Calculated properties

Crystal	Symmetry	Method	Result
triclinic C19H14F2O5	P-1	r²SCAN+rVV10	unit cell volume 757.6 Å³; number of atoms in the cell 80; volume per atom 9.470 Å³
trigonal CoNi2Al3	P-3m1	PBE	unit cell volume (6 atoms) 71.76 Å³; volume per atom 11.96 Å³